Computed values

According to hybrid DFT (HSE06), HgBe5S3Se3 (P3m1) has a unit cell volume of 208.3 Å³, a number of formula units Z of 1 and a volume per atom of 17.36 Å³.
At the DFT (PBEsol) level, Ta8Ag (I4/mmm) shows a unit cell volume (Z = 2) of 316.4 Å³.
According to hybrid DFT (HSE06), Pb4Ga4GeS12 (P-421c) has a unit cell volume (42 atoms) of 1034 Å³.
According to optB88-vdW, Sn2CGe (Cm) has a unit cell volume (24 atoms) of 553.2 Å³.
According to hybrid DFT (HSE06), Mo5Ge3 (P63/mcm) has a unit cell volume of 241.1 Å³ and a number of formula units Z of 2.
According to DFT (LDA), trigonal BaSi2 (P-3m1) has a unit cell volume of 72.13 Å³, a number of atoms in the cell of 3 and a volume per atom of 24.04 Å³.
At the DFT (r2SCAN) level, V4CrS4 (I4/m) shows a unit cell volume (18 atoms) of 248.8 Å³ and a volume per atom of 13.82 Å³.
According to PET-OMat-S (machine-learned potential), GeSn (P-6m2) has a unit cell volume of 120.1 Å³ and a number of formula units Z of 2.
According to optB88-vdW, Mg2La3Sn (Cmmm) has a unit cell volume of 368.1 Å³ and a number of atoms in the cell of 12.
According to PET-OMat-S (machine-learned potential), Hf2TaCN2 (I4mm) has a unit cell volume of 139.6 Å³ and a number of atoms in the cell of 12.
At the DFT (r2SCAN) level, ordered Hf0.5Zr0.5Ga (C2) shows a unit cell volume of 600.4 Å³ and a number of atoms in the cell of 32.
At the hybrid DFT (HSE06) level, pyrite-type PtP2 shows a unit cell volume (Z = 4) of 184.7 Å³.
At the DFT (r2SCAN) level, Nb2MoSe8 (C2/m) shows a unit cell volume of 650.8 Å³ and a number of formula units Z of 2.
At the DFT (PBEsol) level, PbZrS3 (Pnma) shows a unit cell volume of 464.2 Å³ and a number of atoms in the cell of 20.
At the DFT (PBEsol) level, FeCo2Mn (P4/mmm) (remark: doubtful) shows a unit cell volume of 41.86 Å³, a number of formula units Z of 1 and a volume per atom of 10.47 Å³.
At the CHGNet 0.3.0 (machine-learned potential) level, bcc W shows a unit cell volume (2 atoms) of 32.32 Å³.
At the DFT (PBEsol) level, Sc3Ni2Ag (P4/mmm) shows a unit cell volume (Z = 1) of 99.46 Å³ and a volume per atom of 16.58 Å³.
At the DFT (PBE) level, HfTiGe2Si2 (C2) shows a unit cell volume of 194.5 Å³ and a number of formula units Z of 2.
According to BEEF-vdW, Mg2Cu (Fddd) has a unit cell volume (Z = 16) of 893.3 Å³.
At the DFT (PBEsol) level, cubic double perovskite Sr2NiMoO6 shows a unit cell volume (40 atoms) of 477.0 Å³.
At the PET-MAD-S 1.6+D3(BJ) (machine-learned potential) level, Al2Ga2TeSe2S (Pm) shows a unit cell volume of 204.2 Å³ and a number of formula units Z of 1.
At the DFT (r2SCAN) level, LuIn3C6N12 (R3) shows a unit cell volume (hexagonal axes) of 948.4 Å³, a number of atoms in the cell of 66 and a volume per atom of 14.37 Å³.
According to MACE-MPA-0 (machine-learned potential), Ta2TiC3 (I4/mmm) has a unit cell volume of 130.1 Å³, a number of formula units Z of 2 and a volume per atom of 10.84 Å³.
According to DFT (r2SCAN), HfTi2GeO8 (Imm2) has a unit cell volume (24 atoms) of 256.4 Å³ and a volume per atom of 10.68 Å³.
At the MACE-MPA-0 (machine-learned potential) level, PtCoB2 (Pmn21) shows a unit cell volume (Z = 2) of 78.35 Å³.
At the DFT (r2SCAN) level, CoGa2 (P4/mmm) shows a unit cell volume (Z = 1) of 43.83 Å³ and a volume per atom of 14.61 Å³.
At the AM05 level, NbW (Cmmm) shows a unit cell volume (Z = 2) of 65.50 Å³.
At the DFT (r2SCAN) level, FeNi2InN (P4/mmm) shows a unit cell volume (5 atoms) of 57.70 Å³.
According to DFT (PBEsol), LaHf2TaO8 (I-4) has a unit cell volume (24 atoms) of 289.4 Å³.
At the PET-OMAD-S (machine-learned potential) level, LiNbO3-type MgTiO3 (R3c) shows a unit cell volume (hexagonal axes, 30 atoms) of 304.2 Å³.
According to Stillinger-Weber (force field), HgS (Pmmn) has a unit cell volume of 346.2 Å³, a number of atoms in the cell of 12 and a volume per atom of 28.85 Å³.
At the DFT (r2SCAN) level, TbTe (P63/mmc) shows a unit cell volume of 118.2 Å³, a number of atoms in the cell of 4 and a volume per atom of 29.56 Å³.